{"formula": "monoclinic C10H10Br6IN2P", "sg": "C2/m", "xc": "rVV10", "unit cell volume [Å³]": 956.0, "number of atoms in the cell": 60}
{"formula": "tetragonal Hf1 Lu2 N2 S2", "sg": "I4/mmm", "xc": "DFT-PBEsol", "unit cell volume (14 atoms) [Å³]": 228.8, "volume per atom [Å³]": 16.34}
{"formula": "rhombohedral F6 Rb3 Sb1", "sg": "R3", "xc": "DFT-HSE06", "cell volume V (hexagonal axes, Z = 3) [Å³]": 642.0}
{"formula": "hexagonal As1 Be1 K1", "sg": "P-6m2", "xc": "DFT-r2SCAN", "volume of the unit cell [Å³]": 68.07, "number of atoms in the cell": 3}
{"formula": "CaC2", "sg": "P-1", "xc": "WC", "unit-cell volume (3 atoms) [Å³]": 46.76}
{"formula": "cubic C4 Hf1 Nb3", "sg": "Pm-3m", "xc": "DFT (LDA)", "unit cell volume [Å³]": 88.35, "number of formula units Z": 1}
{"formula": "hexagonal Nb1 Te2", "sg": "P63/mmc", "xc": "r2SCAN+rVV10", "unit cell volume [Å³]": 326.9, "number of atoms in the cell": 12}
{"formula": "cubic C2 N4 Sn1", "sg": "Pn-3m", "xc": "DFT-PBEsol", "unit cell volume [Å³]": 387.8, "number of atoms in the cell": 14}
{"formula": "thoreaulite (SnTa2O6)", "xc": "DFT-PBEsol", "unit cell volume (36 atoms) [Å³]": 464.3}
{"formula": "hexagonal Ba3 Bi1 Na3 Sb2", "sg": "P-62m", "xc": "BLYP", "unit-cell volume (Z = 1) [Å³]": 344.2}
{"formula": "rhombohedral Ni2 Ru1 Sc4 Zn1", "sg": "R-3m", "xc": "DFT-r2SCAN", "unit cell volume (hexagonal axes) [Å³]": 395.8, "number of atoms in the cell": 24, "volume per atom [Å³]": 16.49}
{"formula": "ullmannite-type IrSbSe", "sg": "P213", "xc": "DFT-r2SCAN", "cell volume (12 atoms) [Å³]": 241.7}